Computed values

Crystal & Space group & Method & Result \\
\hline
Tl3PbBr5 & P212121 & r2SCAN+rVV10 and r2SCAN & largest longitudinal e 0.03 C/m²; largest longitudinal d 1.3 pC/N; largest shear d 7.6 pC/N; size of hydrostatic d 0.0 pC/N; largest longitudinal g 6.3 mV m/N; largest thickness coupling k2 0.0 % \\
monoclinic Pb3TiO5 (lead titanium oxide) & P2_1 & DFT-r2SCAN & largest longitudinal e 0.31 C/m²; largest longitudinal d 6.9 pC/N; largest shear d 15.3 pC/N; size of hydrostatic d 4.3 pC/N; largest longitudinal g 46.2 mV m/N; largest thickness coupling k2 1.2 % \\
defect chalcopyrite CoGa2S4 & - & r2SCAN and PBEsol+U & largest longitudinal e 0.09 C/m²; largest longitudinal d 1.2 pC/N; largest shear d 2.4 pC/N; size of hydrostatic d 0.0 pC/N; largest longitudinal g 14.5 mV m/N; largest thickness coupling k2 0.1 % \\
Bi4Ti3O12 & Pc & DFT-r2SCAN & largest longitudinal e 6.74 C/m²; largest longitudinal d 62.0 pC/N; largest shear d 121 pC/N; size of hydrostatic d 46.2 pC/N; largest longitudinal g 59.1 mV m/N; largest thickness coupling k2 35.1 % \\
beta-MoSi2 & - & DFT-r2SCAN & largest longitudinal e 0.00 C/m²; largest longitudinal d 0.0 pC/N; largest shear d 3.8 pC/N; size of hydrostatic d 0.0 pC/N; largest longitudinal g 0.0 mV m/N; largest thickness coupling k2 0.0 % \\
Na3PS4 & I-43m & DFT-r2SCAN & largest longitudinal e 1.16 C/m²; size of hydrostatic d 0.0 pC/N; largest longitudinal g 517 mV m/N; largest thickness coupling k2 32.3 %; largest shear thickness coupling k2 89.5 % \\
trigonal ZnGeSe2 & P3m1 & r2SCAN+rVV10 and r2SCAN & largest longitudinal e 1.12 C/m²; largest longitudinal d 17.4 pC/N; largest shear d 24.4 pC/N; size of hydrostatic d 13.1 pC/N; largest longitudinal g 114 mV m/N; largest thickness coupling k2 11.5 % \\
beta-LiAsSe2 & - & DFT-r2SCAN & largest longitudinal e 0.40 C/m²; largest longitudinal d 13.4 pC/N; largest shear d 23.6 pC/N; size of hydrostatic d 6.8 pC/N; largest longitudinal g 97.5 mV m/N; largest thickness coupling k2 3.0 % \\